Compound	Space group	Case	Functional	Result
AlCl3	R-3	at 6 GPa	vdW-DF2	lowest ω_opt(Γ) (< 0 if imaginary) 134.8 1/cm
PtCr2O6 (platinum chromium oxide)	Pnnm	at 300 K	r2SCAN+U	lattice thermal conductivity 28 W m⁻¹ K⁻¹; κ_lat without phonon-isotope scattering 29 W m⁻¹ K⁻¹; κL at 100 nm grain size 13 W m⁻¹ K⁻¹; phonon thermal diffusivity 10 mm²/s; isochoric volumetric heat capacity 2.85 MJ/(m³ K); Cv-weighted anharmonic phonon linewidth as % of frequency 0.68
GdMg2MnH8	P-3m1	-	r²SCAN	mean Gd spin magnetic moment including the spin polarization it induces 7 μB
C4H4AgF4N2NbO	Cmce	-	HSE	calculated band gap 2.77 eV